| Crystal | Space group | Theory | Result |
|---|---|---|---|
| intermetallic NdNiGa2 | Cmmm, no. 65 | r2SCAN meta-GGA | V_zz(Ni) -2.84 ×10²¹ V/m²; η_Q(Ni) 0.11; magnitude of the Ni quadrupole coupling constant 11.1 MHz; frequency of the uppermost Ni NQR line 5.57 MHz |
| Ca2ZnO3 (calcium zinc oxide) | Immm, no. 71 | r2SCAN meta-GGA | V_zz(Ca) -0.48 ×10²¹ V/m²; η_Q(Ca) 0.51; magnitude of the Ca quadrupole coupling constant 0.472 MHz; frequency of the uppermost Ca NQR line 0.099 MHz; V_zz(Zn) 3.86 ×10²¹ V/m²; η_Q(Zn) 0.49 |
| Ba2PCl | R-3m, no. 166 | r2SCAN+rVV10 | V_zz(Cl) -1.39 ×10²¹ V/m²; η_Q(Cl) 0.00; magnitude of the Cl quadrupole coupling constant 2.74 MHz; frequency of the uppermost Cl NQR line 1.37 MHz |
| La6Ge2SeS3 | C2/m, no. 12 | r2SCAN+rVV10 | V_zz(Ge) -0.61 ×10²¹ V/m²; η_Q(Ge) 0.74; magnitude of the Ge quadrupole coupling constant 2.88 MHz; frequency of the uppermost Ge NQR line 0.457 MHz; V_zz(Se) -2.64 ×10²¹ V/m²; η_Q(Se) 0.63 |
| CsBiZnTe3 (cesium bismuth zinc telluride) | Cmcm, no. 63 | r2SCAN+rVV10 | V_zz(Cs) 3.88 ×10²¹ V/m²; η_Q(Cs) 0.32; magnitude of the Cs quadrupole coupling constant 0.322 MHz; frequency of the uppermost Cs NQR line 0.068 MHz; V_zz(Bi) 15.6 ×10²¹ V/m²; η_Q(Bi) 0.03 |
| Ge2AsTe6 | C2/c, no. 15 | r2SCAN+rVV10 | V_zz(Ge) -1.24 ×10²¹ V/m²; η_Q(Ge) 0.37; magnitude of the Ge quadrupole coupling constant 5.89 MHz; frequency of the uppermost Ge NQR line 0.971 MHz; V_zz(As) -4.59 ×10²¹ V/m²; η_Q(As) 0.99 |
| intermetallic Hf8RhPd3 | P4/mmm, no. 123 | r2SCAN meta-GGA | V_zz(Rh) -2.65 ×10²¹ V/m²; η_Q(Rh) 0.00 |
| Bi3O2S3 | I4/mmm, no. 139 | r2SCAN+rVV10 | V_zz(O) 0.68 ×10²¹ V/m²; η_Q(O) 0.85; magnitude of the O quadrupole coupling constant 0.418 MHz; frequency of the uppermost O NQR line 0.113 MHz |
| NbRhGe | Pnma | r2SCAN meta-GGA | V_zz(Ge) -1.83 ×10²¹ V/m²; η_Q(Ge) 0.44; magnitude of the Ge quadrupole coupling constant 8.70 MHz; frequency of the uppermost Ge NQR line 1.43 MHz |
| Li2ScIrO6 | P21/c | r2SCAN meta-GGA | V_zz(Li) -0.11 ×10²¹ V/m²; η_Q(Li) 0.58; magnitude of the Li quadrupole coupling constant 0.103 MHz; frequency of the uppermost Li NQR line 0.054 MHz; V_zz(Sc) 1.82 ×10²¹ V/m²; η_Q(Sc) 0.56 |
| Cu2InS3 | Cc | r2SCAN meta-GGA | V_zz(In) 4.11 ×10²¹ V/m²; η_Q(In) 0.91; magnitude of the In quadrupole coupling constant 76.7 MHz; frequency of the uppermost In NQR line 11.9 MHz |
| TlBa2O3Br | P4/nmm | r2SCAN meta-GGA | V_zz(Tl) 6.66 ×10²¹ V/m²; η_Q(Tl) 0.00; V_zz(Br) 3.40 ×10²¹ V/m²; η_Q(Br) 0.00; magnitude of the Br quadrupole coupling constant 25.4 MHz; frequency of the uppermost Br NQR line 12.7 MHz |
| intermetallic Nb3W2Mo2 | P-1, no. 2 | r2SCAN meta-GGA | V_zz(W) -4.16 ×10²¹ V/m²; η_Q(W) 0.80; V_zz(Mo) 2.50 ×10²¹ V/m²; η_Q(Mo) 0.62; magnitude of the Mo quadrupole coupling constant 1.33 MHz; frequency of the uppermost Mo NQR line 0.375 MHz |
| CsK2ReO4 | I-4 | r2SCAN meta-GGA | V_zz(Cs) -2.34 ×10²¹ V/m²; η_Q(Cs) 0.00; magnitude of the Cs quadrupole coupling constant 0.194 MHz; frequency of the uppermost Cs NQR line 0.042 MHz; V_zz(Re) 72.1 ×10²¹ V/m²; η_Q(Re) 0.00 |
| TiSnAs | P4/nmm | r2SCAN meta-GGA | V_zz(As) 6.88 ×10²¹ V/m²; η_Q(As) 0.00; magnitude of the As quadrupole coupling constant 51.8 MHz; frequency of the uppermost As NQR line 25.9 MHz |
| SiH2Se | Pnna | r2SCAN+rVV10 | V_zz(Se) -33.4 ×10²¹ V/m²; η_Q(Se) 0.37 |
| intermetallic BaSr2Ag6 | P6/mmm, no. 191 | r2SCAN meta-GGA | V_zz(Ba) 1.42 ×10²¹ V/m²; η_Q(Ba) 0.00; magnitude of the Ba quadrupole coupling constant 8.11 MHz; frequency of the uppermost Ba NQR line 4.06 MHz; V_zz(Sr) -0.84 ×10²¹ V/m²; η_Q(Sr) 0.00 |
| ScAcTeO6 | P312, no. 149 | r2SCAN meta-GGA | V_zz(Te) 0.66 ×10²¹ V/m²; η_Q(Te) 0.00; V_zz(O) 10.2 ×10²¹ V/m²; η_Q(O) 0.13; magnitude of the O quadrupole coupling constant 6.30 MHz; frequency of the uppermost O NQR line 1.88 MHz |
| intermetallic BaCa2Au4 | Immm, no. 71 | r2SCAN meta-GGA | V_zz(Ba) -2.34 ×10²¹ V/m²; η_Q(Ba) 0.53; magnitude of the Ba quadrupole coupling constant 13.3 MHz; frequency of the uppermost Ba NQR line 6.97 MHz; V_zz(Ca) 0.62 ×10²¹ V/m²; η_Q(Ca) 0.70 |
| intermetallic FePt6Al | P4/mmm, no. 123 | r2SCAN meta-GGA | V_zz(Fe) -0.98 ×10²¹ V/m²; η_Q(Fe) 0.36; V_zz(Al) -0.07 ×10²¹ V/m²; η_Q(Al) 0.31; magnitude of the Al quadrupole coupling constant 0.265 MHz; frequency of the uppermost Al NQR line 0.078 MHz |
| Ba6ZrS8 | Fm-3m | r2SCAN+rVV10 | V_zz(Ba) 8.60 ×10²¹ V/m²; η_Q(Ba) 0.46; magnitude of the Ba quadrupole coupling constant 49.1 MHz; frequency of the uppermost Ba NQR line 25.4 MHz; V_zz(Zr) 0.00 ×10²¹ V/m² |
| Ca6TeS4 | Cmcm | r2SCAN+rVV10 | V_zz(Te) -13.2 ×10²¹ V/m²; η_Q(Te) 0.65 |
| BaYbFe4O7 (barium ytterbium iron oxide) | P21, no. 4 | r2SCAN+U | V_zz(Ba) -8.21 ×10²¹ V/m²; η_Q(Ba) 0.15; magnitude of the Ba quadrupole coupling constant 46.9 MHz; frequency of the uppermost Ba NQR line 23.5 MHz |
| CsCO3 | P21/c | r2SCAN meta-GGA | V_zz(Cs) 5.71 ×10²¹ V/m²; η_Q(Cs) 0.77; magnitude of the Cs quadrupole coupling constant 0.474 MHz; frequency of the uppermost Cs NQR line 0.095 MHz; V_zz(C) -3.02 ×10²¹ V/m²; η_Q(C) 0.48 |